Calculated properties

compound & symmetry & method & unit-cell volume [Å³] & number of atoms in the cell \\
\hline
BiSb$_2$ & P$\bar{3}$m1 & r2SCAN+rVV10 & 388.4 & 12 \\
La2Ir3Si3 & I-4m2 & DFT (PBE) & 617.3 & 32 \\